Simulation summary

crystal & space group & theory & calculated onset above band gap [eV] & onset of direct absorption at 10 per μm [eV] & direct absorption at 589 nm [per μm] & efficiency of an ideal solar cell 0.5 μm thick by direct absorption [%] \\
\hline
actinium phosphide (AcP5) & P21/m & r2SCAN shifted to the HSE06 gap & 0.85 & 2.23 & 7.8 & 6.8 \\